First-principles data

r2SCAN+SOC run on barium hexafluoroplumbate (BaPbF6) in R-3, negative charge carriers (e⁻) finished: maximum S²σ/τ at room temperature = 3.6 ×10¹⁰ W/(m K² s), maximum S²σ/τ at 600 K = 9.3 ×10¹⁰ W/(m K² s), maximum S²σ/τ at 900 K = 15 ×10¹⁰ W/(m K² s)
HSE06+SOC run on TeSe2 in P-3m1, holes finished: maximum S²σ/τ at room temperature = 26 ×10¹⁰ W/(m K² s), maximum S²σ/τ at 600 K = 94 ×10¹⁰ W/(m K² s), maximum S²σ/τ at 900 K = 150 ×10¹⁰ W/(m K² s)
HSE06+SOC run on stannite Cu2ZnGeS4 in I-42m, electrons finished: peak thermoelectric power factor per relaxation time at room temperature for a thermopower magnitude of 100 μV/K or more = 1.9 ×10¹⁰ W/(m K² s), peak thermoelectric power factor per relaxation time at 600 K for a thermopower magnitude of 100 μV/K or more = 15 ×10¹⁰ W/(m K² s)
HSE06+SOC run on ZnGa2TeSe3 in P1, negative charge carriers (e⁻) finished: maximum S²σ/τ at room temperature = 4.1 ×10¹⁰ W/(m K² s), maximum S²σ/τ at 600 K = 16 ×10¹⁰ W/(m K² s), maximum S²σ/τ at 900 K = 35 ×10¹⁰ W/(m K² s)
r2SCAN+SOC run on Sr2VN3 in Cmce, negative charge carriers (e⁻) finished: maximum S²σ/τ at room temperature = 6.6 ×10¹⁰ W/(m K² s), maximum S²σ/τ at 600 K = 16 ×10¹⁰ W/(m K² s), maximum S²σ/τ at 900 K = 23 ×10¹⁰ W/(m K² s)
r2SCAN+SOC run on CaCd2P2 in P-3m1, negative charge carriers (e⁻) finished: maximum S²σ/τ at room temperature = 16 ×10¹⁰ W/(m K² s), maximum S²σ/τ at 600 K = 54 ×10¹⁰ W/(m K² s), maximum S²σ/τ at 900 K = 95 ×10¹⁰ W/(m K² s)
HSE06 run on NdTeCl in P4/nmm, negative charge carriers (e⁻) finished: maximum S²σ/τ at room temperature = 2.9 ×10¹⁰ W/(m K² s), maximum S²σ/τ at 600 K = 7.9 ×10¹⁰ W/(m K² s), maximum S²σ/τ at 900 K = 14 ×10¹⁰ W/(m K² s)
HSE06+SOC run on zinc zirconate (ZnZrO3) in R-3c, negative charge carriers (e⁻) finished: maximum S²σ/τ at room temperature = 3.5 ×10¹⁰ W/(m K² s), maximum S²σ/τ at 600 K = 15 ×10¹⁰ W/(m K² s), maximum S²σ/τ at 900 K = 32 ×10¹⁰ W/(m K² s)
HSE06+SOC run on Sr2CaIn2As4 in C2/m, holes finished: peak thermoelectric power factor per relaxation time at 600 K for a thermopower magnitude of 100 μV/K or more = 19 ×10¹⁰ W/(m K² s)
HSE06+SOC run on lithium aluminum selenide (LiAlSe2) in Pna21, negative charge carriers (e⁻) finished: maximum S²σ/τ at room temperature = 18 ×10¹⁰ W/(m K² s), maximum S²σ/τ at 600 K = 37 ×10¹⁰ W/(m K² s)
HSE06+SOC run on VBO4 in I-4, holes finished: maximum S²σ/τ at room temperature = 28 ×10¹⁰ W/(m K² s), maximum S²σ/τ at 600 K = 50 ×10¹⁰ W/(m K² s), maximum S²σ/τ at 900 K = 59 ×10¹⁰ W/(m K² s)
r2SCAN+SOC run on SrCaGaGeN in P21/m, holes (remark: The undoped crystal's own electrons and holes change the coefficient by 10 μV/K or more up to 10¹⁸ per cm³ at 300 K, up to 10¹⁹ at 600 K and up to 10²⁰ at 900 K, and the second set's often at heavier doping and lower temperature too. Those values hang on the gap, and on giving electrons and holes the same relaxation time. r2SCAN usually makes a gap too narrow. HSE06 gives these bands a gap of 0.49 eV) finished: maximum S²σ/τ at room temperature = 7.1 ×10¹⁰ W/(m K² s), maximum S²σ/τ at 600 K = 22 ×10¹⁰ W/(m K² s), maximum S²σ/τ at 900 K = 37 ×10¹⁰ W/(m K² s)